Computed values

r²SCAN+U predicts that Cr₂La₂SrO₇ in #139 has an electron density of states mass of 1.1 m_e, an effective density of conduction states at 300 K of 3e+19 per cm³, a distance to the next conduction band of its spin of 0.63 eV, a hole mass of 3.3 m_e, a hole density of states mass of 5.2 m_e and an effective density of valence states at 300 K of 2.9e+20 per cm³.
DFT-r2SCAN predicts that SnZr₄C₂ in #63 has a field gradient Vzz (Sn) of 10.2 ×10²¹ V/m², a field gradient's asymmetry (Sn) of 0.14, a field gradient Vzz (C) of -0.38 ×10²¹ V/m² and a field gradient's asymmetry (C) of 0.32.
r²SCAN+U and HSE06 predicts that MnGaF5·2H2O in Imma has an electronic permittivity of 2.10, an ionic permittivity of 4.20, a refractive index of 1.45, a birefringence of 0.032, a reflectance below the gap of 0.034 and an electronic polarisability of 8.58 Å³ per formula unit.
r²SCAN+rVV10 gives SbP₂ in #12 a plasma frequency of 2.23 eV, a rms Fermi velocity of 6.47 ×10⁵ m/s, a resistivity times mean free path of 68.7 ×10⁻¹⁶ Ω m², a lowest plasma frequency of 1.50 eV, a highest plasma frequency of 2.63 eV and a resistivity times mean free path along best axis of 52.7 ×10⁻¹⁶ Ω m².
DFT-r2SCAN predicts that PmNd₄Ce₃N₈ in #166 has a resistivity times mean free path along worst axis of 41.7 ×10⁻¹⁶ Ω m².
evGW0 predicts that TlYS2 in R-3m has a calculated band gap of 2.65 eV.
DFT-r2SCAN gives Al₂Fe₃Th in #191 a calculated band gap of 0.00 eV.
r²SCAN+D3(BJ) predicts that 3R-TaS₂ in #160 (ε_biax = +1% in the (0001) plane) has a lowest optical phonon at the zone centre (negative if imaginary) of 227.3 cm⁻¹.
DFT-PBEsol predicts that ZrTiCl4F2 in I4/mmm has a Poisson's ratio (Hill average) of 0.288, a longitudinal speed of sound in a polycrystal of 5.884 km/s, a transverse speed of sound in a polycrystal of 3.210 km/s and an elastic Debye temperature of 369.1 K.
DFT-r2SCAN predicts that rhombohedral B₄C in #166 has a rms displacement along one axis at 0 K (B) of 0.049 Å and a rms displacement along one axis at 0 K (C) of 0.048 Å.
DFT-r2SCAN gives Fe₂Se₃ in #12 (300 K) a median free path (heat carriers) of 4.9 nm, a median speed (heat carriers) of 1.8 km/s and a median lifetime (heat carriers) of 2.7 ps.
MGGAC gives BiPd₂Y in #221 (remark: doubtful) a density of states within about 0.4 eV of the Fermi level of 0.362 states/eV per atom.
r²SCAN+rVV10 gives CsNaTh5Sb6 in R3m an energy above competing phases of 48 meV/atom.
HISS gives a (100)-oriented surface of NiMn₃ in #139 (d_slab = 3.5 Å) a net magnetic moment of 3.48 μB/atom.
DFT-r2SCAN gives NbNaKOF₅ in #33 a field gradient Vzz (K) of -1.50 ×10²¹ V/m², a field gradient's asymmetry (K) of 0.75, a quadrupole coupling size (K) of 2.19 MHz, a highest NQR line (K) of 1.19 MHz, a field gradient Vzz (Na) of -0.60 ×10²¹ V/m² and a field gradient's asymmetry (Na) of 0.60.
DFT-r2SCAN gives Ti5RhPt2 in P-4m2 an interband ε2 (0.5 eV) of 78, an interband ε2 (0.75 eV) of 56, an interband ε2 (1 eV) of 51, an interband ε2 (1.25 eV) of 40, an interband ε2 (1.5 eV) of 33 and an interband ε2 (2 eV) of 25.
DFT-r2SCAN gives SrCaSn2Te2S2 in P2/m a formation energy of -1.12 eV/atom.
r²SCAN+rVV10 shifted to the HSE06 gap gives Ba₂OIF in #67 an onset of direct absorption at 1 per μm of 4.79 eV, a calculated onset above band gap of 0.06 eV, an onset of direct absorption at 10 per μm of 5.49 eV, a direct absorption at 589 nm of 0.00 per μm and an efficiency of an ideal solar cell 0.5 μm thick by direct absorption of 0.0 %.
an independent-particle absorption spectrum (r²SCAN, shifted to HSE06's gap) gives Mn3TaO8 in Cmmm (gap: HSE06, wavelength: 193, thickness: 500) a calculated height of the onset of absorption above the band gap of 0.05 eV, a refractive index at 193 nm of 2.54 and a birefringence at 193 nm of 0.316.
DFT-r2SCAN predicts that LaRhAl4 in Pmma has an absorption of a small sphere in water (400 to 700 nm) of 12 μm²/μm³ and an absorption of a small sphere in water (700 to 1350 nm) of 2.9 μm²/μm³.
DFT-r2SCAN gives Zn₂MgS₂Te in #44 a hole mass (harmonic mean over directions) of 0.593 m_e.
DFT-PBEsol predicts that Mo3Co2Ni in P-6m2 has a lowest optical phonon at the zone centre (negative if imaginary) of 74.02 cm⁻¹.
Experiment gives Y2Si4CN6 (P21/c) a density of 4.23 g/cm³ (X-ray density). DFT-r2SCAN gives Y₂Si₄CN₆ in #14 an energy above hull of 0.0 meV/atom, a cohesive energy of 6.28 eV/atom and a density of 4.23 g/cm³.
r²SCAN with HSE06 band edges gives a vanadium vacancy in scheelite-type VLuO₄ in #88 (at the defect's most favorable μ limit) (remark: further charges may be stable) a formation energy with Fermi level at valence band top (charge -4) of 17.68 eV and a formation energy with Fermi level at valence band top (charge -5) of 20.53 eV.